DFT (LDA) predicts that Ga5Al2PAs6 [R3m] has a unit cell volume (hexagonal axes, Z = 3) of 918.7 Å³.